At the r²SCAN level, NbTi (space group P21/m, monoclinic) shows a cell volume V of 210.8 Å³ and a number of atoms in the cell of 12. According to r2SCAN+rVV10, Bi2Sn (space group C2/m, monoclinic) has a unit cell volume of 382.2 Å³, a number of formula units Z of 4 and a volume per atom of 31.85 Å³. At the r2SCAN+rVV10 level, tetragonal BaC2 shows a conventional cell volume (Z = 2) of 136.6 Å³ and a volume per atom of 22.76 Å³. At the r2SCAN+SOC level, Nb4V (space group C2/m, monoclinic) shows a volume of the conventional unit cell of 171.1 Å³ and a number of formula units Z of 2. According to r²SCAN, Pt5Mn (space group P2/m, monoclinic) has a unit cell volume of 90.60 Å³, a number of atoms in the cell of 6 and a volume per atom of 15.10 Å³. At the r²SCAN level, Ti6CuTeSe (space group P-6) shows a volume of the conventional unit cell (9 atoms) of 149.9 Å³. At the PET-OMat-S (machine-learned potential) level, Ga5NP3As (space group Cm, monoclinic) shows a cell volume of 385.4 Å³ and a number of atoms in the cell of 20. According to EAM (force field), B2 WMo (space group Pm-3m, cubic) has a conventional cell volume of 31.80 Å³ and a number of atoms in the cell of 2.